Calculations on SrCaNi2P2 (P63/mmc) with phonons alone in PBEsol, at 300 K yield an electron MFP at 300 K of 8.3 nm.
With phonons alone in PBEsol, at 300 K, we obtain for Ga$_{2}$Th (I4$_{1}$/amd) an electron MFP at 300 K of 32.7 nm.
With phonons alone in PBEsol, at 300 K, we obtain for L21-AlTiNi$_{2}$ an electron MFP at 300 K of 2.5 nm.
With phonons alone in PBEsol, at 300 K, we obtain for BiZr$_{3}$ (Pm$\bar{3}$n) an electron MFP at 300 K of 1.0 nm.
Calculations on Zr$_{2}$AsTe$_{2}$ (R$\bar{3}$m) with phonons alone in PBEsol, at 300 K yield an electron MFP at 300 K of 5.6 nm.
Calculations on PtLaSb (P6$_{3}$mc) with phonons alone in r2SCAN, at 300 K yield an electron MFP at 300 K of 11.7 nm.
With phonons alone in PBEsol, at 300 K, we obtain for ordered LiMg$_{0.5}$Cd$_{0.5}$ (Fm$\bar{3}$m) an electron MFP at 300 K of 12.5 nm.
Calculations on Hf2CBi (P63/mmc) with phonons alone in PBEsol, at 300 K yield an electron MFP at 300 K of 8.1 nm.
Calculations on Pd$_{2}$LaSi$_{2}$ (I4/mmm) with phonons alone in PBEsol, at 300 K yield an electron MFP at 300 K of 7.1 nm.
With phonons alone in PBEsol, at 300 K, we obtain for ThPd3 (Pm-3m) an electron MFP at 300 K of 108.0 nm.
With phonons alone in PBEsol, at 300 K, we obtain for Al$_{3}$BeCa (I4mm) an electron MFP at 300 K of 22.9 nm.
With phonons alone in PBEsol, at 300 K, we obtain for Zr2CSe MAX phase (P63/mmc) an electron MFP at 300 K of 25.5 nm.
With phonons alone in PBEsol, at 300 K, we obtain for Ba2Au3Zn (P-6m2) an electron MFP at 300 K of 4.6 nm.
With phonons alone in PBEsol, at 300 K, we obtain for PtRuSc$_{2}$ (Fm$\bar{3}$m) an electron MFP at 300 K of 56.7 nm.
Calculations on BaPdHg (P63/mmc) with phonons alone in PBEsol, at 300 K yield an electron MFP at 300 K of 9.7 nm.
With phonons alone in PBEsol, at 300 K, we obtain for AlCdLi$_{2}$ (F$\bar{4}$3m) an electron MFP at 300 K of 18.3 nm.